DFT-r2SCAN run on Ni2Pd3Pt3 in Immm finished: unsigned on-site spin magnetic moment (Ni, w/ SOC) = 1.07 μ_B, total spin magnetic moment with spin-orbit coupling = 3.81 μB per formula unit
r²SCAN+rVV10 run on EuHfSb2 in R-3m finished: unsigned on-site spin magnetic moment (Eu, w/ SOC) = 6.75 μ_B